Computed values

MoAlN2 (space group P3m1) / DFT (LDA) / unit cell volume 43.43 Å³ / number of formula units Z 1
monoclinic Cu2O(PO4) (space group No. 12) / DFT-r2SCAN / unit cell volume 369.0 Å³ / number of formula units Z 4 / volume per atom 11.53 Å³
Zn4VPN6 (space group Cm) / MACE-MPA-0 (machine-learned potential) / unit cell volume (24 atoms) 274.0 Å³
orthorhombic ZnGeN2 (space group Pna21) / DFT (LDA) / unit cell volume 175.8 Å³ / number of formula units Z 4
tetragonal PrNi2Sb2 (space group No. 139) / DFT-PBE (remark: not the ground state) / unit cell volume 205.9 Å³ / number of atoms in the cell 10
monoclinic Ba2CN2Br2 (space group No. 12) / DFT-r2SCAN / unit cell volume (14 atoms) 375.6 Å³
monoclinic Na2AsS3 (space group No. 12) / DFT-r2SCAN / unit cell volume 574.3 Å³ / number of formula units Z 4
hexagonal Sc2Hf2Al3 (space group No. 191) / DFT-PBEsol / unit cell volume (7 atoms) 134.6 Å³
orthorhombic Fe2PSe5 (space group No. 74) / DFT-PBEsol / unit cell volume 704.6 Å³ / number of formula units Z 4
monoclinic KSn2S4 (space group No. 8) / DFT-r2SCAN / unit cell volume 832.1 Å³ / number of atoms in the cell 28
B2 IrAl (space group Pm-3m) / DFT (LDA) / unit cell volume (Z = 1) 26.40 Å³ / volume per atom 13.20 Å³
orthorhombic Ca2SiTe2Se2 (space group No. 65) / PET-OMat-S (machine-learned potential) / unit cell volume (Z = 2) 441.4 Å³ / volume per atom 31.53 Å³
B3 magnesium sulfide / PBEsol+D3(BJ) / unit cell volume (Z = 4) 178.6 Å³
orthorhombic TaW4Mo (space group No. 35) / MACE-MPA-0 (machine-learned potential) / unit cell volume (12 atoms) 195.9 Å³ / volume per atom 16.32 Å³
rhombohedral NaBe4O2NF2 (space group No. 166) / r2SCAN+rVV10 / unit cell volume (hexagonal axes) 233.7 Å³ / number of atoms in the cell 30 / volume per atom 7.790 Å³
AgMg2AlS4 (space group Pmn21) / DFT-r2SCAN / unit cell volume 352.6 Å³ / number of formula units Z 2 / volume per atom 22.04 Å³